{"compound": "monoclinic SiTeSe", "space_group": "C2/m", "method": "QSGW with the vertex", "band gap by QSGW with the vertex [eV]": 2.18, "least direct gap by QSGW with the vertex [eV]": 2.45}